crystal; symmetry; system; method; remark; result
Y₆AmO₁₂ (yttrium americium oxide); R3̄, rhombohedral; -; r²SCAN; -; "energy above hull 0.0 meV/atom; cohesive energy 6.78 eV/atom; density 6.06 g/cm³; formation energy with spin-orbit coupling -3.609 eV/atom"
Ta-V-Cu-Zn compound TaVCu₆Zn₄; I4/mmm, tetragonal; P = 15 GPa; SOGGA; -; volume 12 Å³ per atom
BAs; P42/mnm; on the lattice of BP; HSE06; -; "mean distance to the nearest neighbour 1.933 Å; mean distance from the As site to its 4 nearest neighbours 1.962 Å"
AlAg₂BO₄; I4̄, tetragonal; -; r²SCAN; signs depend on the cell's orientation; "piezoelectric strain coefficient (d14) 5.2 pC/N; piezoelectric strain coefficient (d15) -5.9 pC/N; piezoelectric strain coefficient (d31) -4.8 pC/N; piezoelectric strain coefficient (d36) -0.4 pC/N"
Pb₃MgS₄ (lead magnesium sulfide); Amm2, orthorhombic; -; MACE-MPA-0 (machine-learned potential); -; formation energy -0.7 eV per atom
C₁₀H₁₀Cu₂O₁₂; P2₁/c, monoclinic; -; r2SCAN+rVV10 shifted to the HSE06 gap; -; "refractive index at long wavelengths 1.69; electronic permittivity 2.86; refractive index at 589 nm 1.72; birefringence at long wavelengths 0.166; birefringence at 589 nm 0.180; Abbe number 28"
NaLaIn₂I₆ (sodium lanthanum indium iodide); R3, rhombohedral; -1.5% [0001] uniaxial strain; HSE06; -; mean transverse strain 0.410 %
K₃NaSn₃Se₈ (potassium sodium tin selenide); P4/nbm, tetragonal; structure from r2SCAN with the rVV10 vdW correction; r2SCANh; -; theoretical least direct gap 2.43 eV